{"formula": "Fe4SeTe3", "sg": "Fmm2, #42", "xc": "DFT (PBE)", "conventional cell volume [Å³]": 732.9, "number of formula units Z": 4, "volume per atom [Å³]": 22.90}
{"formula": "Pd4ScZn6Zr", "sg": "I4mm, #107", "xc": "PET-MAD-S 1.6 (machine-learned potential)", "cell volume V (Z = 2) [Å³]": 371.3, "volume per atom [Å³]": 15.47}
{"formula": "Cr5O8", "sg": "P-1", "xc": "r2SCAN+U", "unit-cell volume (13 atoms) [Å³]": 127.4}
{"formula": "PtZn3", "sg": "Pmm2", "xc": "r2SCAN+SOC", "cell volume (4 atoms) [Å³]": 56.28}
{"formula": "SnSi4", "sg": "C2/m", "xc": "DFT-LDA", "cell volume [Å³]": 441.3, "number of formula units Z": 4, "volume per atom [Å³]": 22.07}
{"formula": "Cs3TeO4F", "sg": "P-43m", "xc": "PBEsol+D4", "unit cell volume (Z = 1) [Å³]": 226.0}
{"formula": "HoRu3C", "sg": "Pm-3m", "xc": "r2SCAN meta-GGA", "unit cell volume [Å³]": 70.10, "number of atoms in the cell": 5}
{"formula": "Pb2GeTeSe2", "sg": "P3m1", "xc": "r2SCAN+rVV10", "cell volume V [Å³]": 170.6, "number of formula units Z": 1}
{"formula": "Al2Nb5V", "sg": "I4/mmm, #139", "xc": "HSE03", "unit cell volume (Z = 2) [Å³]": 268.0}
{"formula": "CuNaSe", "sg": "P4/nmm, #129", "xc": "optB86b-vdW", "volume of the unit cell (6 atoms) [Å³]": 112.7, "volume per atom [Å³]": 18.78}
{"formula": "CsLi3S5Y2", "sg": "Cmcm, #63", "xc": "r2SCAN meta-GGA", "cell volume [Å³]": 998.4, "number of atoms in the cell": 44}
{"formula": "SbV2", "sg": "I4/mmm, #139", "xc": "DFT (PBEsol)", "unit cell volume (6 atoms) [Å³]": 91.96, "volume per atom [Å³]": 15.33}
{"formula": "InNiPtSc", "sg": "I-4m2, #119", "xc": "MACE-MPA-0 (machine-learned potential)", "conventional cell volume [Å³]": 134.8, "number of formula units Z": 2, "volume per atom [Å³]": 16.85}
{"formula": "CaMg5La2", "sg": "I4/mmm", "xc": "DFT (PBEsol)", "conventional cell volume (Z = 2) [Å³]": 443.7, "volume per atom [Å³]": 27.73}
{"formula": "Ag3AlGa2Se6", "sg": "P31m, #157", "xc": "HSE06 hybrid DFT", "volume of the unit cell (12 atoms) [Å³]": 261.8}
{"formula": "AgBr3Pb", "sg": "Pm, #6", "xc": "HSE06 hybrid DFT", "unit-cell volume (5 atoms) [Å³]": 190.0}
{"formula": "HoLiMgN4W", "sg": "Pna2_1, #33", "xc": "r2SCAN meta-GGA", "unit cell volume (32 atoms) [Å³]": 433.9}
{"formula": "InLu7O32Y8", "sg": "Cm, #8", "xc": "r2SCAN meta-GGA", "unit cell volume (Z = 2) [Å³]": 1197, "volume per atom [Å³]": 12.47}
{"formula": "Ge2N2O2Zn", "sg": "R-3m, #166", "xc": "HSE06+D3", "cell volume (hexagonal axes) [Å³]": 229.7, "number of formula units Z": 3, "volume per atom [Å³]": 10.94}
{"formula": "BaS3", "sg": "Aea2, #41", "xc": "HSE06 hybrid DFT", "unit-cell volume (16 atoms) [Å³]": 460.8}
{"formula": "hexagonal Bi2Ge2Te5", "xc": "rVV10", "volume of the unit cell (Z = 1) [Å³]": 294.3}
{"formula": "SSeY", "sg": "Immm, #71", "xc": "r2SCAN meta-GGA", "unit cell volume (12 atoms) [Å³]": 287.8, "volume per atom [Å³]": 23.98}
{"formula": "CRhTi2", "sg": "R-3m, #166", "xc": "r2SCAN meta-GGA", "cell volume V (hexagonal axes, Z = 3) [Å³]": 152.0}
{"formula": "HfSnS2Se2", "sg": "Pm", "xc": "PBE+D3(BJ)", "volume of the conventional unit cell (6 atoms) [Å³]": 143.4}